| formula | symmetry | case | functional | remark | result | expt. |
|---|---|---|---|---|---|---|
| InAl<sub>2</sub>PAs<sub>2</sub> | I-4m2 | biaxially strained by +1.5% in the (001) plane | PBEsol+D3(BJ) | - | m<sub>h</sub>* (harmonic average over directions) 0.215 m_e; ΔE vs. the undeformed cell 3.108 meV atom⁻¹; mean in-plane normal stress in the tension-positive convention 1.425 GPa | - |
| Li<sub>2</sub>ZnS<sub>2</sub> (lithium zinc sulfide) | R3m | - | r2SCAN | - | theoretical density 2.72 g/cc; cohesive energy E<sub>c</sub> 3.38 eV/atom | - |
| SbAs<sub>2</sub>S<sub>3</sub>I<sub>3</sub> | P2<sub>1</sub> | - | r2SCAN+D4 | - | theoretical density 4.36 g/cc | - |
| MgBeO<sub>2</sub> (magnesium beryllium oxide) | I-42d | - | PBE0 | - | formation energy per atom -2.7 eV/atom | - |
| SrMn<sub>2</sub>O<sub>4</sub> (strontium manganese oxide) | P2<sub>1</sub>/c | - | r2SCAN+U+rVV10 | - | max. atomic moment 3.20 μB; net magnetization 0.00 T; lowest energy among non-FM spin configurations, referenced to FM -93 meV per magnetic atom | - |
| SrMgSnS<sub>4</sub> (strontium magnesium tin sulfide) | I-4 | - | r2SCAN | - | formation energy per atom -1.4 eV/atom | - |
| TlScS<sub>2</sub> (thallium scandium sulfide) | P-3m1 | - | HSE06 | - | average volume per atom 24 Å³ per atom | - |
| Rh-In compound RhIn<sub>2</sub> | Fddd | (001) facet | PET-MAD, on a structure that it relaxed and DFT didn't | - | adsorption energy of atomic oxygen with the structure optimized and evaluated by a machine-learning potential 0.32 eV; energy of adsorption of CO from a machine-learning force field (MLFF) at the MLFF-relaxed geometry -1.76 eV; difference in adsorption energies (O minus CO) from geometry optimisation with a machine-learned force field 2.08 eV | - |
| hcp Mg | P6<sub>3</sub>/mmc | - | LDA | without LO-TO splitting | highest phonon wavenumber at q = 0 (without LO–TO splitting) 258 cm-1 | highest zone-centre phonon 7.23 THz (hcp, 290 K, Γ3+ mode, from force-constant fit to measured phonon data) |
| Li<sub>2</sub>BaZnSbAs | C2/m | - | PBE | - | formation energy per atom -0.7 eV/atom | - |
| LaMg<sub>2</sub>Ge<sub>2</sub> (lanthanum magnesium germanide) | P-3m1 | - | r2SCAN | - | K<sub>0</sub> 58 GPa | - |
| Cs<sub>4</sub>RaU<sub>3</sub>O<sub>12</sub> (cesium radium uranium oxide) | Fmm2 | - | r2SCAN+rVV10 | - | theoretical density 6.70 g/cc; E<sub>hull</sub> (compound itself excluded from the hull) 63 meV atom⁻¹; cohesive energy E<sub>c</sub> 5.84 eV/atom | - |